Computed values

tetragonal CrCo$_{2}$Zn$_{2}$ [#139]
functional: BLYP
density of states within about 0.4 eV of the Fermi energy: 0.753 states/eV per atom